[derived from Boltzmann transport at a constant relaxation time (r2SCAN's bands fitted to HSE06's, with spin-orbit coupling), and from Boltzmann transport with scattering in proportion to the density of states (r2SCAN's bands fitted to HSE06's, with spin-orbit coupling)] LaScPd2Bi2 [R3m, No. 160], temperature: 300, bands: hse06: undoped Seebeck coefficient at 300 K on which both scattering models agree = 64 μV/K